Crystal	Space group	Functional	Result
La6TbTe8	Fm-3m	DFT (r2SCAN)	cell volume V 2156 Å³; number of formula units Z 4
LiSeO4	P-1	DFT (r2SCAN)	unit cell volume (Z = 2) 147.8 Å³